[r2SCAN+rVV10] Cs4Ge2S7 (C2/c): n(Cs 5p) per atom summed over filled states = 6.0, mean energy of the filled cesium 5p states measured from the valence band edge = -7.33 eV, n(Ge 4s) per atom summed over filled states = 1.2, mean energy of the filled germanium 4s states measured from the valence band edge = -9.44 eV, n(Ge 4p) per atom summed over filled states = 2.2, n(S 3p) per atom summed over filled states = 4.7
[r²SCAN] Ho3Os4Ge13 (Pm-3n): n(Ho 5d) per atom summed over filled states = 2.1, mean energy of the filled holmium 5d states measured from the Fermi level = -3.21 eV, n(Os 5d) per atom summed over filled states = 7.2, mean energy of the filled osmium 5d states measured from the Fermi level = -2.83 eV, n(Ge 4s) per atom summed over filled states = 1.4, mean energy of the filled germanium 4s states measured from the Fermi level = -8.54 eV
[r²SCAN] NaZnPO4 (I-4): n(Zn 3d) per atom summed over filled states = 9.9, mean energy of the filled zinc 3d states measured from the valence band edge = -3.70 eV, n(P 3p) per atom summed over filled states = 1.1, mean energy of the filled phosphorus 3p states measured from the valence band edge = -4.83 eV, n(O 2p) per atom summed over filled states = 5.2, mean energy of the filled oxygen 2p states measured from the valence band edge = -2.61 eV
[r²SCAN] Hf2TiPd (P4/mmm): n(Hf 5d) per atom summed over filled states = 3.0, mean energy of the filled hafnium 5d states measured from the Fermi level = -1.97 eV, n(Ti 3d) per atom summed over filled states = 2.9, mean energy of the filled titanium 3d states measured from the Fermi level = -1.19 eV, n(Pd 4d) per atom summed over filled states = 9.2, mean energy of the filled palladium 4d states measured from the Fermi level = -4.07 eV
[r²SCAN] YZr5 (P-62m): n(Y 4d) per atom summed over filled states = 2.2, mean energy of the filled yttrium 4d states measured from the Fermi level = -1.43 eV, n(Zr 4d) per atom summed over filled states = 3.1, mean energy of the filled zirconium 4d states measured from the Fermi level = -1.32 eV
[r²SCAN] Rb3Ca2PaO6 (C2/m): n(O 2p) per atom summed over filled states = 5.1, mean energy of the filled oxygen 2p states measured from the valence band edge = -1.24 eV
[r²SCAN] Cs4Pa3Si4O17 (C2/m): n(Si 3p) per atom summed over filled states = 0.9, mean energy of the filled silicon 3p states measured from the Fermi level = -7.52 eV, n(O 2p) per atom summed over filled states = 4.9, mean energy of the filled oxygen 2p states measured from the Fermi level = -5.69 eV
[r²SCAN] Ag3Sn (P-6m2): n(Ag 4d) per atom summed over filled states = 9.9, mean energy of the filled silver 4d states measured from the Fermi level = -4.71 eV, n(Sn 5s) per atom summed over filled states = 1.6, mean energy of the filled tin 5s states measured from the Fermi level = -6.97 eV, n(Sn 5p) per atom summed over filled states = 2.7, mean energy of the filled tin 5p states measured from the Fermi level = -3.87 eV
[r²SCAN] Ag3Sn5P6 (I-43m): n(Ag 4d) per atom summed over filled states = 9.8, mean energy of the filled silver 4d states measured from the valence band edge = -4.32 eV, n(Sn 5s) per atom summed over filled states = 1.4, mean energy of the filled tin 5s states measured from the valence band edge = -7.57 eV, n(Sn 5p) per atom summed over filled states = 2.2, n(P 3p) per atom summed over filled states = 3.7
[r²SCAN] La3NpP2N8 (P-3m1): n(Np 5f) per atom summed over filled states = 3.8, mean energy of the filled neptunium 5f states measured from the valence band edge = -2.08 eV, n(P 3p) per atom summed over filled states = 1.1, mean energy of the filled phosphorus 3p states measured from the valence band edge = -5.75 eV, n(N 2p) per atom summed over filled states = 4.0, mean energy of the filled nitrogen 2p states measured from the valence band edge = -3.49 eV
[r²SCAN] Na3Np2HfS6 (C2/m): n(Np 6d) per atom summed over filled states = 2.1, n(Np 5f) per atom summed over filled states = 4.1, mean energy of the filled neptunium 5f states measured from the Fermi level = -1.58 eV, n(Hf 5d) per atom summed over filled states = 2.7, n(S 3p) per atom summed over filled states = 4.7, mean energy of the filled sulfur 3p states measured from the Fermi level = -4.47 eV
[r²SCAN] tetragonal SrNbO3: n(Nb 4d) per atom summed over filled states = 3.0, mean energy of the filled niobium 4d states measured from the Fermi level = -5.55 eV, n(O 2p) per atom summed over filled states = 5.0, mean energy of the filled oxygen 2p states measured from the Fermi level = -6.14 eV